First-principles data

P in place of Si at the interface of PtSi(110) on Si(111), 1.3×10¹⁴ per cm² by hybrid DFT (HSE06) (remark: an idealized interface; the same calculation in r2SCAN failed its lab check) -> segregation energy relative to bulk silicon -0.61 eV, energy to transfer the dopant from the PtSi interior to the interface -1.23 eV, partitioning energy (bulk PtSi minus bulk Si) 0.62 eV, change in the conduction-band Schottky barrier with dopant segregation (doped − undoped) -0.45 eV